Compound & Symmetry & Theory & Reflectivity (450 nm) [%] & Reflectivity (550 nm) [%] & Reflectivity (633 nm) [%] & Reflectivity (650 nm) [%] \\
\hline
Ba$_{2}$MgPd$_{4}$Sn$_{3}$ & P$\bar{4}$m2 & r2SCAN meta-GGA & 36 & 59 & 58 & 58 \\